Simulation summary

| formula | symmetry | theory | remark | result |
|---|---|---|---|---|
| Cs2Ta3Br9 | C2/m | r²SCAN | - | conventional cell volume (56 atoms) 1915 Å³ |
| Ho3Pt2Al7 | R-3m | r²SCAN | - | cell volume V (hexagonal axes, 36 atoms) 667.4 Å³; volume per atom 18.54 Å³ |
| ZnSnO2 | P4mm | r2SCAN+rVV10 | - | volume of the conventional unit cell (4 atoms) 66.37 Å³; volume per atom 16.59 Å³ |
| CrOCl | Pmmn | r2SCAN+rVV10 | - | unit-cell volume 94.38 Å³; number of atoms in the cell 6 |
| ScNiNSe | P4/mmm | GGA-PBEsol | - | conventional cell volume 55.61 Å³; number of atoms in the cell 4 |
| MnSn2 | I4/mcm | r²SCAN | doubtful | conventional cell volume 256.1 Å³; number of formula units Z 4 |
| lime (CaO) | - | r²SCAN | - | unit-cell volume (Z = 4) 111.2 Å³ |
| rock salt NiO | - | vdW-DF3-opt2 | - | unit cell volume 71.76 Å³; number of formula units Z 4 |
| YScInN3 | P3m1 | MACE-MPA-0 (machine-learned potential) | - | volume of the unit cell 156.6 Å³; number of atoms in the cell 12 |
| Ga2GeSiO7 | Cm | GGA-PBEsol | - | volume of the unit cell (Z = 2) 242.5 Å³ |
| MgCN2 | I-42d | r2SCAN+rVV10 | - | unit cell volume 121.3 Å³; number of formula units Z 4 |
| BiInSb2S6 | Cm | PET-OMat-S+D3(BJ) (machine-learned potential) | - | volume of the conventional unit cell (20 atoms) 477.1 Å³ |